DFT results

Crystal & Symmetry & Functional & Remark & Result \\
\hline
Ni$_{5}$Ga$_{3}$ & Cmmm & DFT-PBE & - & conventional cell volume (Z = 2) 192.0 Å³; volume per atom 12.00 Å³ \\
VFeCo4Ga2 & R-3m & DFT-r2SCAN & - & conventional cell volume (hexagonal axes) 279.8 Å³; number of formula units Z 3 \\
GeSbAs$_{2}$ & Cm & DFT-PBEsol & - & conventional cell volume 180.1 Å³; number of atoms in the cell 8 \\
NiPt$_{5}$ & I4/mmm & DFT-r2SCAN & - & conventional cell volume (72 atoms) 1058 Å³; volume per atom 14.70 Å³ \\
Na$_{2}$HfS$_{3}$ & C2/m & r2SCAN+rVV10 & - & conventional cell volume 489.8 Å³; number of formula units Z 4 \\
pyrite-type rhodium diselenide & - & rVV10 & - & conventional cell volume 235.1 Å³; number of formula units Z 4 \\
Cd$_{4}$SSe$_{2}$Te & P$\bar{4}$m2 & DFT-PBEsol & - & conventional cell volume 229.7 Å³; number of formula units Z 1 \\
CuSeS3 & P21 & r2SCAN+rVV10 & - & conventional cell volume (80 atoms) 1597 Å³; volume per atom 19.96 Å³ \\
iron palladium & R$\bar{3}$m & SevenNet-l3i5 (machine-learned potential) & - & conventional cell volume (hexagonal axes) 84.60 Å³; number of formula units Z 3 \\
lutetium tantalate & P$\bar{4}$m2 & MACE-MPA-0+D3(BJ) (machine-learned potential) & - & conventional cell volume 65.58 Å³; number of atoms in the cell 6 \\
Cd2ZnS3 & I-4m2 & DFT-PBE & - & conventional cell volume (12 atoms) 286.1 Å³ \\
Hf$_{6}$N$_{5}$ & C2/m & DFT-r2SCAN & - & conventional cell volume 277.0 Å³; number of formula units Z 2 \\
Mn5CuGa4 & P4/mmm & DFT-PBEsol & - & conventional cell volume (Z = 1) 125.1 Å³; volume per atom 12.51 Å³ \\
Y$_{2}$Ni$_{3}$InGe$_{4}$ & P$\bar{4}$m2 & PET-OMat-S (machine-learned potential) & - & conventional cell volume (10 atoms) 174.5 Å³ \\
CeAsTe & I4/mmm & r2SCAN+rVV10 & - & conventional cell volume 317.5 Å³; number of formula units Z 4 \\
Ba$_{2}$BiTcO$_{6}$ & I4/m & DFT-r2SCAN & - & conventional cell volume 306.4 Å³; number of atoms in the cell 20 \\
SbONCl8 & C2 & r2SCAN+D4 & - & conventional cell volume (Z = 2) 584.1 Å³ \\
Ho$_{2}$W$_{3}$O$_{12}$ & R$\bar{3}$c & DFT-r2SCAN & - & conventional cell volume (hexagonal axes) 2207 Å³; number of formula units Z 6 \\
rock-salt cupric oxide & - & rev-vdW-DF2 & - & conventional cell volume (Z = 4) 74.90 Å³ \\
TaNiSi & P-6m2 & DFT (LDA) & - & conventional cell volume 39.14 Å³; number of atoms in the cell 3 \\
CuZn3InS5 & P1 & DFT-r2SCAN & - & conventional cell volume (20 atoms) 404.4 Å³; volume per atom 20.22 Å³ \\
Sc2O3 & P-3m1 & DFT-PBEsol & - & conventional cell volume 54.33 Å³; number of atoms in the cell 5 \\
InGaS$_{3}$ & R$\bar{3}$ & DFT-PBE & - & conventional cell volume (hexagonal axes, 30 atoms) 620.6 Å³ \\
magnesite (magnesium carbonate) & - & DFT-HSE06 & - & conventional cell volume (hexagonal axes, Z = 6) 280.2 Å³; volume per atom 9.340 Å³ \\
Zr$_{5}$Ni$_{2}$Sb & I4/mcm & DFT-r2SCAN & - & conventional cell volume 638.7 Å³; number of atoms in the cell 32 \\
ScTaPd6 & P4/mmm & DFT-PBEsol & - & conventional cell volume (Z = 1) 120.9 Å³ \\
CsReH8 & C2/m & DFT-r2SCAN & - & conventional cell volume 570.0 Å³; number of atoms in the cell 40 \\
Rb$_{2}$Cd$_{2}$SbBi & P4mm & DFT-PBEsol & - & conventional cell volume (6 atoms) 204.7 Å³ \\
titanium dioxide & C2/c & rigid-ion Morse (force field) & - & conventional cell volume 599.7 Å³; number of atoms in the cell 36 \\
HgS$_{2}$O$_{7}$ & C2/c & HSE06+D3 & - & conventional cell volume (Z = 4) 584.0 Å³ \\
Pt$_{2}$Ag & I4/mmm & EAM (force field) & - & conventional cell volume 92.11 Å³; number of formula units Z 2 \\
V7Fe6 & R-3m & DFT-r2SCAN & doubtful & conventional cell volume (hexagonal axes) 480.7 Å³; number of formula units Z 3 \\